[r²SCAN] MgAgAs-type LuPtSb (remark: without LO-TO splitting): highest phonon wavenumber at q = 0 (without LO–TO splitting) = 147 cm-1
[optPBE-vdW] ScHfRhZn(110) surface in #99, 9.1-Å-thick slab: vacuum work function = 4.02 eV
[r²SCAN] L12 MnPt3 in #221: calculated density = 17.79 g/cm^3, E_compound − E_competing phases = -40 meV per atom, cohesive energy (E_coh) = 5.56 eV per atom, DOS at the Fermi level = 0.72 per eV per atom
[r2SCAN+rVV10] R3m BaTiO3(11-20) on P-4m2 AlInAs2(100) [zincblende (110)]: work of separation = 1.57 J/m^2, closest atomic contact across the interface = 1.82 Å, dipole-induced potential shift at the interface = -2.47 eV
[r2SCAN+rVV10] RaCd2Sb2 in #164: EFG Vzz (Ra) = -3.53 ×10²¹ V/m², asymmetry parameter of the electric field gradient at Ra = 0.00, EFG Vzz (Cd) = 1.62 ×10²¹ V/m², asymmetry parameter of the electric field gradient at Cd = 0.00, EFG Vzz (Sb) = -5.17 ×10²¹ V/m², asymmetry parameter of the electric field gradient at Sb = 0.00
[r²SCAN] PdAu in Pmma: ε″ (interband, 0.5 eV) = 33, ε″ (interband, 0.75 eV) = 43, ε″ (interband, 1 eV) = 38, ε″ (interband, 1.25 eV) = 27, ε″ (interband, 1.5 eV) = 22, ε″ (interband, 2 eV) = 17
[r²SCAN] Pd12PtSn3 in #123: Pd 4d PDOS at EF (states/eV/Pd atom) = 0.43, Pt 5d PDOS at EF (states/eV/Pt atom) = 0.73, Sn 5s PDOS at EF (states/eV/Sn atom) = 0.052, Sn 5p PDOS at EF (states/eV/Sn atom) = 0.16
[HSE] Ti2FePdSb2 in #122: mean atomic volume = 17.8 Å3/atom
[HSE] CdZnSe2 in #160, F_Se, crystallographic site 3a located at 0, 0, 0.62 (remark: further charges may be stable): (−/+) thermodynamic transition level above the valence band edge = 1.62 eV, (−/+) thermodynamic transition level below the conduction band edge = 0.11 eV
[r²SCAN] InGa2P2Bi in #8: lowest q = 0 optical phonon frequency ν_opt (minus sign if imaginary) = 50.53 cm-1, orientation-averaged phonon thermal conductivity at room temperature = 12.67 W/m-K, mean phonon thermal conductivity κph at room temperature, excluding phonon-isotope scattering = 12.77 W/m-K
[HSE] W5Ir in #65: theoretical VBM–CBM gap = 0.00 eV
[r2SCAN+rVV10] Mg2GeSe4 in I-42m: maximum phonon frequency = 337 cm-1, maximum ωLO(Γ) = 337 cm-1, average phonon wavenumber = 178 cm-1, Debye characteristic temperature from the first moment of the phonon spectrum = 342 K, largest phonon band gap = 42 cm-1, E_ZPE = 33.2 meV per atom
[r²SCAN] NbVIr2Sn2 in #6: electron occupation of the 4d subshell per niobium atom = 4.1, Nb 4d-band center vs. VBM (occupied states) = -2.25 eV, electron occupation of the 3d subshell per vanadium atom = 3.8, V 3d-band center vs. VBM (occupied states) = -1.43 eV, electron occupation of the 5d subshell per iridium atom = 8.0, Ir 5d-band center vs. VBM (occupied states) = -3.04 eV
[HSE] B in place of Si at the interface of C49-TiSi2(131) on Si(111), 1.3×10¹⁴ per cm² (remark: another sort of site lies lower; an idealized interface; the same calculation in r2SCAN failed its lab check): segregation energy from bulk Si = -0.74 eV, impurity segregation energy at the interface with respect to the C49-TiSi2 bulk = -0.02 eV, ΔE_partition (Si → C49-TiSi2) = -0.73 eV, electron Schottky barrier height shift, doped minus undoped = 0.05 eV
[r2SCAN shifted to the HSE06 gap] T2-MgAl2C2 in #164: theoretical absorption edge offset above Eg = 1.34 eV, threshold energy for direct absorption of 10 per micrometer = 3.93 eV, direct absorption coefficient at 589 nm = 0.00 per μm, ideal solar cell efficiency for a 0.5 μm thick absorber with direct absorption only = 0.1 %
[r²SCAN] Hf3Zr3Pt4Ni2 in #6, (1+1) SL: average distance between Hf and its 7 nearest neighbours = 2.788 Å, average distance between Zr and its 7 nearest neighbours = 2.793 Å
[r²SCAN] HfRh4Zn2In in #123: resistivity–mean free path product along the worst axis = 27.8 ×10⁻¹⁶ Ω m²
[r2SCAN+rVV10] SnO(001) covered by LaPt2(100): closest atomic contact across the interface = 2.69 Å, dipole-induced potential shift at the interface = -0.02 eV
[r²SCAN] C15 CaIr2 in #227: 11 component of the elastic stiffness tensor in Voigt notation = 257 GPa, 12 component of the elastic stiffness tensor in Voigt notation = 142 GPa, 44 component of the elastic stiffness tensor in Voigt notation = 86.1 GPa
[r2SCAN+rVV10] Zn2GeTe4 in #82: calculated density = 5.72 g/cm^3, cohesive energy (E_coh) = 2.80 eV per atom
[rVV10] ScBi3Se2Te4 in #6: compression modulus = 32 GPa
[BEEF-vdW] La4CoBi2 in #65: density of states within about 0.2 eV of the Fermi energy = 0.834 states/eV per atom, total energy with respect to the I4/mmm structure = 38.26 meV per atom
[r2SCAN+rVV10] SnO in #29: a = 5.338 Å, b-axis length = 5.612 Å, lattice parameter c = 5.064 Å, calculated density = 5.899 g/cm^3, average distance from each atom to its closest neighbor = 2.108 Å, shortest O–neighbor distance in the first coordination shell = 2.108 Å; vs measured: SnO (tetragonal, PbO (red) type, P4/nmm): density = 6.25 g/cm³
[r2SCAN with HSE06 band edges] tetragonal SrTiO3 in I4/mcm, Ce on Sr's site (remark: further charges may be stable; By its imaginary polar vibration the perfect crystal would distort at 0 K, and these numbers are for the undistorted form): (+/2+) thermodynamic transition level above the valence band edge = 1.98 eV, (+/2+) thermodynamic transition level below the conduction band edge = 1.41 eV
[r2SCAN+rVV10] CuGaS2(103) covered by Al2Ge2O7(11-1): work of separation = 0.759 J/m^2, closest atomic contact across the interface = 1.96 Å, dipole-induced potential shift at the interface = -0.585 eV
[r2SCAN+rVV10] ZnSnSbAs in #24: average phonon wavenumber = 142 cm-1, Debye characteristic temperature from the first moment of the phonon spectrum = 272 K, largest phonon band gap = 0 cm-1, E_ZPE = 26.3 meV per atom, constant-volume specific heat (Cv, 298 K) = 0.250 J g⁻¹ K⁻¹
[r2SCAN+U] monoclinic CaFeO3: average Bader charge of Ca = 1.61 e, average Bader charge of Fe = 1.97 e, average Bader charge of O = -1.19 e
[r²SCAN] BaAlSb2O8 in #164: formation energy per atom = -1.82 eV per atom
[r2SCAN+rVV10] KBiP2S7(100) surface in #14, KS2 termination above S, from the bulk band edges: conduction band minimum below the vacuum level = 3.09 eV
[r2SCAN+rVV10] In2MnSnS4 in #121: magnetic moment = 0.00 Bohr magnetons per atom
[r²SCAN] CsCl-type MgPd: average Bader charge of Mg = 1.58 e, average Bader charge of Pd = -1.58 e
[r2SCAN+rVV10] K4OIBr in #107: electron DOS mass mde = 0.39 m_e, electron effective density of states (Nc) at room temperature = 6.2e+18 cm^-3, energy distance from the lowest conduction band to the next = 1.28 eV, hole mass = 2.0 m_e, hole density-of-states effective mass = 6.5 m_e, valence band effective density of states Nv at room temperature = 4.1e+20 cm^-3